Computed values

Within DFT (LDA), AgIn₂Sb (space group No. 123) is found to have a conventional cell volume (Z = 1) of 91.58 Å³.

Within DFT (r2SCAN), ReCdF₆ (space group No. 148) is found to have a unit cell volume (hexagonal axes, Z = 3) of 349.9 Å³ and a volume per atom of 14.58 Å³.

Within DFT (r2SCAN), rocksalt LiF is found to have a cell volume V of 63.52 Å³ and a number of formula units Z of 4.

Within r2SCAN+rVV10, patronite VS₄ is found to have a unit cell volume of 840.8 Å³ and a number of atoms in the cell of 40.

Within PET-OMAD-S (machine-learned potential), CuRuTaMg (space group No. 216) is found to have a cell volume V of 235.6 Å³ and a number of formula units Z of 4.

Within r2SCAN+D3(BJ), PbLu₂Cl₂ (space group No. 166) is found to have a volume of the conventional unit cell (hexagonal axes, Z = 3) of 408.5 Å³.

CdHgSSe (space group P3m1) was studied in rSCAN, where its unit cell volume equals 110.1 Å³ and its number of formula units Z equals 1.

Within MACE-MPA-0 (machine-learned potential), SrSbP (space group P4/nmm) is found to have a unit cell volume of 177.2 Å³, a number of atoms in the cell of 6 and a volume per atom of 29.54 Å³.

Within PBEsol+U, Co₂LuGe₂ (space group No. 139) is found to have a unit cell volume (Z = 2) of 149.2 Å³.

MgSiO3 (space group R32) was studied in WC, where its volume of the unit cell (hexagonal axes, Z = 6) equals 265.2 Å³.

Within SCAN, CuAu-ordered GaInSb₂ is found to have a volume of the conventional unit cell of 126.4 Å³ and a number of formula units Z of 1.

Y₆B (space group No. 166) was studied in DFT (r2SCAN), where its unit cell volume (hexagonal axes) equals 1200 Å³, its number of formula units Z equals 6 and its volume per atom equals 28.56 Å³.